Simulation summary

Task: estimate the PET-MAD, harmonic, on a structure that the potential relaxed and DFT didn't result for CuAuGe (I-4m2, no. 119).
Answer: ω_upper/ω_lower of the lowest phonon gap (MLIP, 1 if none) 1, MLIP zero-point energy E_ZPE 24.6 meV/atom and S_vib (298 K, MLIP) 121.2 J/(mol K)

Task: estimate the a learned potential, harmonic, on a structure that the potential relaxed and DFT didn't result for Ca2(O2)F2 (P63/mmc, no. 194).
Answer: ω_upper/ω_lower of the lowest phonon gap (MLIP, 1 if none) 1.89, MLIP zero-point energy E_ZPE 52.7 meV/atom and S_vib (298 K, MLIP) 139.2 J/(mol K)